With r²SCAN with HSE06's shift, we obtain for non-crystalline Hf35Sc3.5O34.5N27.1 (remark: a learned potential made the glass) a calculated Tauc optical gap of 3.380 eV and an optical constant n at 633 nm of 2.445. Calculations on non-crystalline hafnium silicon lanthanum oxide (Hf0.75Si0.17La0.08O1.96) with r²SCAN with HSE06's shift (remark: a learned potential made the glass) yield a calculated Tauc optical gap of 5.653 eV and an optical constant n at 633 nm of 1.992. With r²SCAN with HSE06's shift, we obtain for non-crystalline GeSe4 (remark: a learned potential made the glass; this method failed a lab check: Tauc gap, between like materials) a calculated Tauc optical gap of 1.738 eV. With r²SCAN with HSE06's shift, we obtain for non-crystalline hafnium lanthanum zirconium oxide (Hf0.55La0.39Zr0.06O1.805) (remark: a learned potential made the glass) a calculated Tauc optical gap of 5.366 eV and an optical constant n at 633 nm of 2.077.